First-principles data

We ran mBEEF on Ca on the Ta site in Ta4N5 (space group #87) (25% Ca-doped) and found that its D(E) averaged from about 0.4 eV below to about 0.4 eV above EF is 0.219 states/eV per atom.

When InYBa2Se5 (space group #36) is calculated with r2SCAN+rVV10 and r2SCAN, the position of the strongest Raman peak is 174 cm^-1, the percentage of the total Raman spectral area in the strongest line is 22, the scattering efficiency of the strongest Raman-active phonon is 1100 ×10⁻⁹ per cm per sr, the total Raman scattering efficiency is 5100 ×10⁻⁹ per cm per sr and the average high-frequency dielectric constant ε∞ is 6.10.

We ran HSE06 + SOC on Y3NTe3 (space group #14) and found that its intrinsic Seebeck coefficient along the direction of highest electrical conductivity at 900 K is 527 μV K⁻¹, its thermopower S at 900 K (undoped, direction of second-highest electrical conductivity) is 298 μV K⁻¹ and its intrinsic thermopower along the third most conductive direction at 900 K is 352 μV K⁻¹.

When the (001) surface of In2TeS2 (space group I41md) (ending in half a plane of In over 2 S, from the bulk band edges) is calculated with r2SCAN+rVV10, the conduction band minimum below the vacuum level is 4.13 eV.

We ran AFQMC on cohesion (against r2SCAN) on rhombohedral BiAlO3 (space group R3c) and found that its cohesive energy correction ΔE_coh from AFQMC is 0.03 eV atom⁻¹.

We ran HSE06 on the H interstitial in SrSiO3 (space group #2) and found that its transition level ε(+/−) measured from the VBM is 4.26 eV and its transition level ε(+/−) measured down from the CBM is 1.93 eV.

When SnPt2La5 (space group #140) is calculated with r2SCAN, the La 5d partial density of states at the Fermi level per eV per La atom is 0.90, the La 4f partial density of states at the Fermi level per eV per La atom is 0.10, the Pt 5d partial density of states at the Fermi level per eV per Pt atom is 0.13, the Sn 5s partial density of states at the Fermi level per eV per Sn atom is 0.030 and the Sn 5p partial density of states at the Fermi level per eV per Sn atom is 0.28.

We ran PBEsol on Sc2NiAs (space group Amm2) (-1% biaxial strain in the (001) plane) and found that its frequency of the lowest Γ-point optical mode (negative values denote imaginary frequencies) is 134.9 cm^-1.